Computed values

## monoclinic B3ON2F (space group P21, #4)
r2SCAN+rVV10 results
hole self-trapping energy: 0.08 eV
depth of the self-trapped hole's level: 0.37 eV

## CaHfN2 (space group R-3m)
r2SCAN+rVV10 results
remark: no self-trapped carrier was found
hole self-trapping energy: 0.00 eV